DFT results

r2SCAN with spin–orbit coupling gives conduction-band electrons in Hg$_{2}$ZnS$_{3}$ in P3m1 (remark: The undoped crystal's own electrons and holes change the coefficient by 10 μV/K or more up to 10¹⁸ per cm³ at 600 K and up to 10¹⁸ at 900 K, and the second set's often at heavier doping and lower temperature too. Those values hang on the gap, and on giving electrons and holes the same relaxation time. r2SCAN usually makes a gap too narrow. HSE06 gives these bands a gap of 0.97 eV) a (PF/τ)_max (300 K) of 0.94 ×10¹⁰ W/(m K² s), a (PF/τ)_max (600 K) of 2.7 ×10¹⁰ W/(m K² s) and a (PF/τ)_max (900 K) of 5.0 ×10¹⁰ W/(m K² s).

r2SCAN+rVV10 gives Sr2MgBi2 in Cmc21 (at 300 K) a κ$_{lat}$ of 1.5 W/(m K), a monoisotopic lattice thermal conductivity of 1.5 W/(m K), a lattice thermal conductivity at a grain size of 100 nm of 1.1 W/(m K), a lattice thermal diffusivity (D$_{lat}$) of 1.4 mm²/s, a C$_{V}$ of 1.14 MJ/(m³ K) and a heat-capacity-weighted anharmonic linewidth (% of frequency) of 1.9.

r2SCAN+rVV10 predicts that AgPbPuSe$_{3}$ in P2$_{1}$/m has a magnitude of the Pu spin magnetic moment with spin-orbit coupling of 4.61 μB and a net spin magnetisation including spin-orbit coupling of 4.83 μB per formula unit.

r2SCAN+U predicts that CuFeP$_{2}$O$_{7}$ in P1 has a bulk modulus B$_{0}$ of 115 GPa.

DFT-HSE06 predicts that TaPt$_{6}$Sn in P4/mmm has a bulk modulus B$_{0}$ of 242 GPa.

r2SCAN+rVV10 predicts that WTe$_{3}$Se$_{8}$ in R-3m has a density of electronic states g(E) within roughly 0.4 eV on either side of the Fermi level of 0.352 states/eV per atom and a maximum zone-centre vibrational frequency of the computational cell of 216.2 cm^-1.

r2SCAN+rVV10 gives SnZr2S3Se3 in R3 a hole conductivity effective mass (directional harmonic mean) of 0.364 m0.

DFT-r2SCAN gives Ti$_{2}$TaPd in P4/mmm a position of the reflectivity dip of 410 nm and a R$_{min}$ at the reflectivity dip of 45 %.

r2SCAN+rVV10 gives C10H11ClN2O2S in P-1 a minimum H–N interatomic distance of 1.03 angstrom, a minimum C–H interatomic distance of 1.08 angstrom, a minimum C–O interatomic distance of 1.22 angstrom, a minimum C–N interatomic distance of 1.34 angstrom, a nearest-neighbour C–C distance of 1.39 angstrom and a minimum C–S interatomic distance of 1.68 angstrom.

r2SCAN+rVV10 predicts that Ca(NH$_{3}$)(H$_{5}$BN)$_{2}$ in P2$_{1}$/c has a modulus of elasticity in shear of 7.4 GPa, a Young's modulus (Y) of 19.3 GPa, a Poisson ratio of 0.31, a ρ of 1.25 g/cc, an incompressibility K of 16.1 GPa and an A$_{U}$ of 0.24.

r2SCAN+rVV10 gives BaMn$_{4}$Sb$_{12}$ in Im-3 an average Bader volume of Ba of 26.4 Å^3, an average Bader volume of Mn of 14.0 Å^3 and an average Bader volume of Sb of 29.9 Å^3.

r2SCAN+rVV10 predicts that Ge$_{4}$SiSe$_{6}$ in Cc has a modulus of elasticity in shear of 7 GPa and a Young's modulus (Y) of 18 GPa.

r2SCAN+rVV10 with HSE06 band edges predicts that a vertical WTeS/WS$_{2}$ heterostructure of monolayers (remark: this method failed a lab check: barrier for holes) has a hole barrier from WS$_{2}$ into WTeS of 0.174 eV.

DFT-r2SCAN gives Ac$_{2}$UAs$_{2}$N$_{2}$ in C2/m a cell volume per atom of 23.3 Å³ per atom.

HSE06 with spin–orbit coupling predicts that hole carriers in Cu$_{3}$TaSe$_{2}$S$_{2}$ in Cmm2 has a maximum PF/τ at 300 K with a Seebeck coefficient of at least 100 μV/K in magnitude of 12 ×10¹⁰ W/(m K² s).

DFT-r2SCAN gives Na$_{2}$ZnPt$_{2}$O$_{6}$ in C2/m (600 K) a 100 × F$_{cubic}$/F$_{harmonic}$ at classical thermal displacements of 20, a % of heat-carrying phonon scattering from 4ph processes of 15 and a tunnelling contribution as a percentage of thermal conductivity of 11.

DFT-HSE06 predicts that Si-site Ag in amorphous O-Hf-Si-N (18.2 at.% Hf, 18.2 at.% Si and 18.2 at.% N, balance O) (remark: this method missed its lab check in oxides; a learned potential made the glass) has a site-to-site standard deviation of the vertical transition level (0 → -1) relative to the valence band maximum of 0.64 eV, a site-to-site standard deviation of the vertical transition level (-2 → -1) relative to the valence band maximum of 0.20 eV, a site-to-site standard deviation of the vertical transition level (-2 → -3) relative to the valence band maximum of 0.33 eV and a site-to-site standard deviation of the vertical transition level (-3 → -2) relative to the valence band maximum of 0.24 eV.

DFT-r2SCAN gives LaRu2 in P63/mmc an interband ε$_{2}$ at 0.5 eV of 96, an interband ε$_{2}$ at 0.75 eV of 85, an interband ε$_{2}$ at 1 eV of 54, an interband ε$_{2}$ at 1.25 eV of 43, an interband ε$_{2}$ at 1.5 eV of 46 and an interband ε$_{2}$ at 2 eV of 33.

DFT-PBEsol gives IrCu$_{5}$ in R32 a bulk modulus B$_{0}$ of 197 GPa.

r2SCAN+rVV10 gives Sb$_{2}$Te$_{3}$ monolayer in contact with Tl(0001) an unrelaxed separation energy per unit area of 0.518 J/m^2, a sheet-to-surface distance of 3.00 angstrom and a contact work function of 3.63 eV.

PET-MAD-S 1.6 (machine-learned potential) gives an ultrathin sheet of HfTi$_{2}$Te$_{6}$ in P-31m (1-layer) (remark: doubtful: it includes the strain energy of another functional's geometry) a heat of formation of -0.85 eV per atom.

r2SCAN+U predicts that K$_{2}$NaMoF$_{6}$ in Fm-3m has a mean Bader charge on potassium atoms of 0.91 e, a mean Bader charge on sodium atoms of 0.90 e, a mean Bader charge on molybdenum atoms of 2.13 e and a mean Bader charge on fluorine atoms of -0.81 e.

DFT-r2SCAN predicts that HfNiZn2 in Cmcm has a worst-axis ρ$_{0λ}$ of 64.0 ×10⁻¹⁶ Ω m².

DFT-HSE06 predicts that Sr$_{3}$V$_{2}$H$_{2}$O$_{5}$ in Immm has a calculated minimum vertical gap between the valence and conduction bands of 2.73 eV.